Computed values

Calculations on the point defect N_O in hafnium pyroarsenate (HfAs2O7) in P2_1/c, No. 14 (on the 4e position, fractional coordinates 0.46, 0.07, 0.36) with r2SCAN with HSE06 band edges (remark: further charges may be stable) yield a (+2/0) transition level above the valence band of 1.94 eV, a (+2/0) transition level below the conduction band of 4.31 eV, a (0/−1) acceptor level above the valence band of 3.08 eV and a (0/−1) acceptor level below the conduction band of 3.17 eV. With DD-RSH-CAM, we obtain for the point defect K_Ba in Ba2SrWO6 (barium strontium tungsten oxide) in R-3, No. 148 (remark: further charges may be stable) a (+1/−1) transition level above the valence band of 2.05 eV and a (+1/−1) transition level below the conduction band of 3.69 eV. With r2SCAN with HSE06 band edges, we obtain for the point defect Te_As in FeAs4 (iron arsenide) in C222_1, No. 20 (8c lattice site at (0.18, 0.19, 0.62) in reduced coordinates) a (+1/0) donor level above the valence band of 1.49 eV and a (+1/0) donor level below the conduction band of 0.01 eV. With HSE06 hybrid DFT, we obtain for the point defect V_O in C9H5CrNO4 in P2_1/c, No. 14 (on the 4e position, fractional coordinates 0.45, 0.62, 0.05) a (+1/0) donor level above the valence band of 0.39 eV, a (+1/0) donor level below the conduction band of 2.30 eV, a (0/−1) acceptor level above the valence band of 2.51 eV and a (0/−1) acceptor level below the conduction band of 0.18 eV. With r2SCAN+rVV10 with HSE06 band edges, we obtain for the point defect Te_Zn in MgZnTe2 (magnesium zinc telluride) in P-4m2, No. 115 (remark: further charges may be stable) a (+2/+1) double donor level above the valence band of 0.24 eV, a (+2/+1) double donor level below the conduction band of 2.30 eV, a (+1/0) donor level above the valence band of 0.66 eV, a (+1/0) donor level below the conduction band of 1.88 eV, a (0/−2) transition level above the valence band of 1.55 eV and a (0/−2) transition level below the conduction band of 0.99 eV. Calculations on the point defect H_i in BaCl2·H2O in Pnma, No. 62 with r2SCAN with HSE06 band edges yield a (+1/−1) transition level above the valence band of 3.49 eV and a (+1/−1) transition level below the conduction band of 3.12 eV. Calculations on the point defect In_Cd in Mg2CdO3 (magnesium cadmium oxide) in P-3m1, No. 164 with HSE06 hybrid DFT yield a (+1/0) donor level above the valence band of 3.62 eV and a (+1/0) donor level below the conduction band of 0.03 eV. With r2SCAN with HSE06 band edges, we obtain for the point defect Cu_Ga in Ga3CuAs2Se2 in P-4m2, No. 115 (1d site at (0, 0, 0.5)) (remark: further charges may be stable) a (0/−1) acceptor level above the valence band of 0.05 eV, a (0/−1) acceptor level below the conduction band of 0.92 eV, a (−1/−2) double acceptor level above the valence band of 0.20 eV and a (−1/−2) double acceptor level below the conduction band of 0.77 eV. Calculations on O vacancy in gamma-TeO2 in P212121 (site 4a at 0.23 0.36 0.54) with r2SCAN with HSE06 band edges (remark: further charges may be stable) yield a (+2/0) transition level above the valence band of 1.94 eV and a (+2/0) transition level below the conduction band of 2.30 eV. Calculations on H_i-Ga_Sn in rutile tin dioxide with PBE0 yield a (+1/0) donor level above the valence band of 0.66 eV. Calculations on the point defect N_Te in tetradymite-type Sb2Te2Se with r2SCAN+rVV10 with HSE06 band edges yield a (0/−1) acceptor level above the valence band of 0.00 eV and a (0/−1) acceptor level below the conduction band of 0.34 eV. With DD-RSH-CAM, we obtain for the point defect F_S in alpha′-gallium(III) sulfide in Cc, No. 9 (Wyck. 4a, frac. coords. 0.2 0.09 0.63) a (+1/−1) transition level above the valence band of 2.37 eV, a (+1/−1) transition level below the conduction band of 1.15 eV, a (−1/−3) transition level above the valence band of 3.50 eV and a (−1/−3) transition level below the conduction band of 0.03 eV. Calculations on the point defect F_O in HfNa2Si2O7 in P-1, No. 2 (2i site at (0.39, 0.37, 0.66)) with HSE06 hybrid DFT yield a (+1/−1) transition level above the valence band of 5.25 eV and a (+1/−1) transition level below the conduction band of 1.23 eV. Calculations on the point defect Li_Sr in Ga3Sr3SbSi2O14 in P321, No. 150 with r2SCAN with HSE06 band edges (remark: further charges may be stable) yield a (0/−1) acceptor level above the valence band of 1.95 eV and a (0/−1) acceptor level below the conduction band of 3.57 eV. With HSE06 hybrid DFT, we obtain for the point defect V_Al in LAO (LaAlO3) in Cmcm, No. 63 (4c lattice site at (0, 0.41, 0.25) in reduced coordinates) a (+3/+2) triple donor level above the valence band of 1.24 eV, a (+3/+2) triple donor level below the conduction band of 4.85 eV, a (+2/+1) double donor level below the conduction band of 4.56 eV, a (+1/−1) transition level above the valence band of 2.03 eV and a (+1/−1) transition level below the conduction band of 4.05 eV. With DD-RSH-CAM, we obtain for the point defect H_i in YAl7N8 (yttrium aluminum nitride) in Cm, No. 8 a (+1/−1) transition level above the valence band of 3.66 eV and a (+1/−1) transition level below the conduction band of 1.56 eV. Calculations on the point defect V_B in Mg2BO3F in Pnma, No. 62 with HSE06 hybrid DFT yield a (−2/−3) triple acceptor level above the valence band of 4.09 eV and a (−2/−3) triple acceptor level below the conduction band of 2.45 eV. Calculations on the point defect Sr_i in rocksalt strontium selenide with r2SCAN+rVV10 with HSE06 band edges (remark: further charges may be stable) yield a (+2/+1) double donor level above the valence band of 2.82 eV and a (+2/+1) double donor level below the conduction band of 0.24 eV. With HSE06 hybrid DFT, we obtain for the point defect As_Ge in Ge2SeS in P2_1/m, No. 11 (on the 2e position, fractional coordinates 0.11, 0.25, 0.37) a (+1/−1) transition level above the valence band of 1.04 eV and a (+1/−1) transition level below the conduction band of 0.51 eV. With HSE06 hybrid DFT, we obtain for interstitial Li in Na2Li(NH2)3 in P42/m a (+1/0) donor level above the valence band of 3.96 eV and a (+1/0) donor level below the conduction band of 0.03 eV. With DD-RSH-CAM, we obtain for the point defect H_i in YCuS2 (yttrium copper sulfide) in Pnma, No. 62 a (+1/−1) transition level above the valence band of 2.01 eV and a (+1/−1) transition level below the conduction band of 1.09 eV. Calculations on the point defect K_Ba in cubic perovskite barium stannate with DD-RSH-CAM (remark: further charges may be stable) yield a (0/−1) acceptor level above the valence band of 1.31 eV and a (0/−1) acceptor level below the conduction band of 2.39 eV. With HSE06 hybrid DFT, we obtain for the point defect V_Ba in barium digermanate (BaGe2O5) in Cmce, No. 64 a (−1/−2) double acceptor level above the valence band of 1.03 eV and a (−1/−2) double acceptor level below the conduction band of 2.88 eV. Calculations on N on Al's site in GaAl3N4 in P-43m with HSE06 hybrid DFT yield a (−1/−2) double acceptor level above the valence band of 4.12 eV and a (−1/−2) double acceptor level below the conduction band of 0.51 eV. With DD-RSH-CAM, we obtain for K vacancy in K2ZrSi3O9 in P63/m (remark: further charges may be stable) a (0/−1) acceptor level above the valence band of 2.50 eV and a (0/−1) acceptor level below the conduction band of 6.62 eV. With DD-RSH-CAM, we obtain for the point defect La_Sr in SrTe2F10 in C2/c, No. 15 a (+1/−1) transition level above the valence band of 6.10 eV and a (+1/−1) transition level below the conduction band of 2.96 eV. With r2SCAN with HSE06 band edges, we obtain for O on Bi's site in Ti2Ni2AlBi in I-42d a (+1/0) donor level above the valence band of 0.43 eV, a (+1/0) donor level below the conduction band of 0.23 eV, a (0/−1) acceptor level above the valence band of 0.56 eV, a (0/−1) acceptor level below the conduction band of 0.10 eV, a (−1/−2) double acceptor level above the valence band of 0.63 eV and a (−1/−2) double acceptor level below the conduction band of 0.03 eV. With r2SCAN with HSE06 band edges, we obtain for the point defect V_Sr in Sr2TiO9P2 in Cc, No. 9 (Wyck. 4a, frac. coords. -0.0 0.04 -0.0) a (+1/−1) transition level above the valence band of 1.25 eV, a (+1/−1) transition level below the conduction band of 3.29 eV, a (−1/−2) double acceptor level above the valence band of 1.52 eV and a (−1/−2) double acceptor level below the conduction band of 3.02 eV. Calculations on the point defect Pt_Al in a-Al2O3 (mean across sites) with HSE06 hybrid DFT (remark: this method failed its lab check; a learned potential made the glass) yield a (+1/0) donor level above the valence band of 1.69 eV, a (+1/0) donor level below the conduction band of 3.78 eV, a (0/−1) acceptor level above the valence band of 2.48 eV, a (0/−1) acceptor level below the conduction band of 2.99 eV, a (−1/−2) double acceptor level above the valence band of 4.37 eV and a (−1/−2) double acceptor level below the conduction band of 1.10 eV. Calculations on the point defect V_H in novgorodovaite (Ca2(C2O4)Cl2·2H2O) with r2SCAN with HSE06 band edges yield a (+1/0) donor level above the valence band of 1.30 eV, a (+1/0) donor level below the conduction band of 3.96 eV, a (0/−1) acceptor level above the valence band of 1.89 eV and a (0/−1) acceptor level below the conduction band of 3.36 eV. With r2SCAN with HSE06 band edges, we obtain for the point defect Zr_Y in orthorhombic perovskite yttrium scandate a (+1/0) donor level above the valence band of 5.04 eV, a (+1/0) donor level below the conduction band of 1.29 eV, a (0/−1) acceptor level above the valence band of 5.32 eV, a (0/−1) acceptor level below the conduction band of 1.01 eV, a (−1/−2) double acceptor level above the valence band of 5.65 eV and a (−1/−2) double acceptor level below the conduction band of 0.68 eV. With r2SCAN with HSE06 band edges, we obtain for the point defect Li_Cd in Ba2Cu2Cd2S5 (barium copper cadmium sulfide) in C2/m, No. 12 (remark: further charges may be stable) a (0/−1) acceptor level above the valence band of 0.31 eV and a (0/−1) acceptor level below the conduction band of 1.89 eV.